Formula, Space group, Case, Theory, Remark, Result
monoclinic AsBiN, Cm, -, r2SCAN+rVV10, -, b-axis electron effective mass 0.20 m_e; electron effective mass me* along the a direction 0.23 m_e; electron effective mass perpendicular to the ab plane 10 m_e
Mg2HgTe3, Cc, "Mg vacancy, site 4a at 0.0 0.25 0.5", r2SCAN+rVV10 with HSE06 band edges, further charges may be stable, ZPL energy for electron capture by the -1 charge state 1.15 eV; reorganization energy for electron capture by the q = -1 defect 0.37 eV; mean phonon energy of the q → q − 1 electron-capture transition with q = -1 18 meV; lower bound on the Huang–Rhys factor S for electron capture in charge state -1 20.6; classical ΔEb for nonradiative electron capture at charge -1 0.41 eV; photoluminescence peak energy for radiative recombination of a conduction-band electron with the defect in charge state -1 0.78 eV